| Crystal | Space group | Method | Result |
|---|---|---|---|
| Br5 Fe1 I1 | C2/c | r2SCAN+U+rVV10 | nearest-neighbour bond length d(Fe–Br) 2.29 Å; nearest-neighbour bond length d(I–Br) 2.76 Å |
| C20H18N8NiS4 | P-1 | r2SCAN+rVV10 | distance to the convex hull 283 meV/atom; atomization energy per atom 4.87 eV/atom; ρ 1.63 g/cm^3 |